First-principles data

Crystal, Symmetry, Case, Functional, Remark, Result, measured
hexagonal cerium cadmium aluminum sulfide (Ce3CdAlS7), #173, T/K = 600, r2SCAN meta-GGA, -, third- to second-order force ratio F3/F2 in percent at classical thermal displacements 26; percent of heat-carrying phonon scattering due to four-phonon processes 11; percentage of lattice thermal conductivity from wave-like tunnelling 38, -
cubic FeGa2 intermetallic, #225, -, DFT (PBEsol), not the ground state; doubtful, density 7.350 g cm⁻³; average nearest-neighbor distance 2.429 Å; length of lattice vector a 5.609 Å; average nearest-neighbor distance at the 3-coordinate Ga site 2.429 Å, -
tetragonal Li2GeF6 (lithium hexafluorogermanate), #136, "fluorine vacancy, 4f site at (0.28, 0.28, 0)", r²SCAN with HSE06 band edges, -, number of singly occupied orbitals in the +1 charge state 0.00; number of singly occupied orbitals in the 0 charge state 1; number of singly occupied orbitals in the -1 charge state 0.00, -
monoclinic erbium actinium palladium selenide (ErAcPdSe3), #11, -, r²SCAN+rVV10, -, ΔEf -1.88 eV per atom, -
hexagonal scandium indium sulfide (ScInS2), #194, under biaxial strain of -3% in the (0001) plane, PBEsol+D3(BJ)-ATM, -, lowest zone-centre optic mode frequency (negative when imaginary) 40.40 cm-1, -
trigonal silver platinum iridium oxide (AgPtIrO6), #163, -, r2SCAN meta-GGA, -, shortest Ir–O bond length 1.93 Å; shortest Pt–O bond length 1.99 Å; shortest Ag–O bond length 2.30 Å, -
Ca3PdPt2, Cmmm, -, r2SCAN meta-GGA, -, D(EF) with spin-orbit interaction 0.29 per eV per atom, -
orthorhombic Lu2O3 (lutetium oxide), #62, -, DFT (PBEsol), -, static dielectric constant ε0 24.5, "Lu2O3 (cubic, Ia-3): static permittivity 12.5 (bulk value)"
AgRuF7, P21/c, -, r²SCAN+rVV10 shifted to the HSE06 gap, -, refractive index at 42° from [001] at a wavelength of 589 nm 1.81; refractive index n at 19° from [100] (λ = 589 nm) 2.24; refractive index nb at 589 nm 2.56, -
TaRhNiZn, I-4m2, "W substituting for Ta, 1 in 8", HISS, "doubtful: the average over energy may be far from the value at the Fermi level itself, and can even change the other way", density of states N(E) averaged over approximately EF ± 0.4 eV 0.251 states/eV per atom, -
trigonal Nb3WFe8 intermetallic, #156, -, r²SCAN + spin-orbit coupling, -, μ_orb of W (spins ∥ c) -0.076 μ_B; μ_orb of W (spins ∥ a) -0.076 μ_B, -
tetragonal MgZr intermetallic, #129, -, r2SCAN meta-GGA, -, magnitude of the Zr quadrupole coupling constant 6.30 MHz; frequency of the uppermost Zr NQR line 1.89 MHz, -
HfSiO4(110)/NiF2(100) interface, -, -, r²SCAN+rVV10, -, interfacial work of separation 2.16 J/m2; closest atomic contact across the interface 2.00 Å; interface dipole potential step ΔV 0.09 eV, -
monoclinic Ca2CuAuGa intermetallic, #8, -, PET-OMat-S (machine-learned potential), -, volume per atom 22.3 Å³ per atom, -
tetragonal LaPd5Al2 intermetallic, #139, -, mTASK, -, density of states N(E) averaged over approximately EF ± 0.2 eV 0.260 states/eV per atom, -
tetragonal ZrCdGa2 intermetallic, #123, -, vdW-DF2, -, lowest zone-centre optic mode frequency (negative when imaginary) 87.15 cm-1, -
tetragonal barium magnesium fluoride (BaMg2F6), #123, "(112) facet, top layer Mg, then 2 F, from the bulk band edges", r2SCAN meta-GGA, -, surface electron affinity χ 0.45 eV, -
rhombohedral BaPb3 intermetallic, #166, under biaxial strain of -0.8% in the (0001) plane, DFT (PBEsol), -, volume per atom 32.1 Å³ per atom, -
double perovskite Ba2MgWO6, Fm-3m, N on O's site, r²SCAN with HSE06 band edges, -, (−1/0) level relative to the valence band maximum 1.68 eV; (−1/0) level's depth below the conduction band minimum 2.64 eV, -
HfTi2Fe4As4, Pm, -, r2SCAN meta-GGA, -, calculated fundamental gap including spin–orbit effects 0.00 eV, -
orthorhombic UI3Br, #63, -, HSE06 hybrid DFT, -, calculated VBM–CBM gap 2.49 eV, -
monoclinic barium platinum sulfide (Ba6PtS5), #12, T/K = 600, r²SCAN+rVV10, -, "intragranular κ_lat along the a axis (grain size 100 nm) 1.2 W/m-K; lattice thermal conductivity along the b axis within a single 100 nm grain 1.1 W/m-K; single-grain lattice thermal conductivity κl (c axis, 100 nm grain) 1.2 W/m-K", -
tetragonal EuBr2 (europium(II) bromide), #85, -, r²SCAN+rVV10, -, ratio of bulk to shear moduli (K/G) 1.89; speed of longitudinal sound waves 3.01 km/s; shear wave velocity 1.68 km/s; mean sound speed 1.87 km/s; TD 178 K; minimum phonon thermal conductivity 0.36 W/m-K, -
RbAlSiO4, Pna21, Ti on Al's site, DD-RSH-CAM, -, (0/+1) level relative to the valence band maximum 5.62 eV; (0/+1) level's depth below the conduction band minimum 3.56 eV, -
tetragonal SiC (silicon carbide), #136, -, r²SCAN+D4, -, calculated direct band gap 3.307 eV, "SiC (3C, F-43m): smallest direct gap 6.0 eV (298 K)"
hexagonal MoSeS (molybdenum sulfide selenide), #187, "sulfur vacancy, optimal growth conditions for forming the defect", r²SCAN+rVV10 with HSE06 band edges, -, defect formation enthalpy with the Fermi energy at midgap 1.90 eV, -
Mg4ZnTe5, R3m, -, HSE06 hybrid DFT, -, calculated VBM–CBM gap 2.51 eV, -
orthorhombic barium magnesium arsenide (Ba2MgAs2), #36, "oxygen-for-arsenic substitution, 4a position with (x, y, z) = (0, 0.17, 0.71)", r²SCAN+rVV10 with HSE06 band edges, -, emission bandwidth at 300 K for hole capture by a center of charge 0 0.31 eV, -
orthorhombic niobium boride (Nb5B6), #65, under biaxial strain of -1% in the (001) plane, DFT (PBEsol), -, density of states N(E) averaged over approximately EF ± 0.4 eV 0.278 states/eV per atom; total energy per atom referenced to zero strain 4.079 meV atom⁻¹; direction-averaged in-plane stress σip (positive for tension) -6.069 GPa, -
orthorhombic CdSnAsP, #24, nickel-for-tin substitution, r²SCAN+rVV10 with HSE06 band edges, -, (−1/0) level relative to the valence band maximum 0.32 eV; (−1/0) level's depth below the conduction band minimum 0.43 eV, -
Ba2CuIrO6, I4/m, at 300 K, r2SCAN meta-GGA, -, median phonon mean free path for heat conduction 23 nm; median vg of heat-carrying phonons 2.5 km/s; median lifetime of the phonons responsible for heat conduction 7.5 ps, -
Fm-3m Rh(100) on Fd-3m Si(100), -, -, r²SCAN+rVV10 with HSE06 band edges, this method failed a lab check: a barrier's change between two metals on one substrate, n-type barrier height 0.58 eV; p-type barrier height 0.54 eV, "Rh on Si: Schottky barrier for electrons 0.72 eV (300 K, n-type, highest reported value)"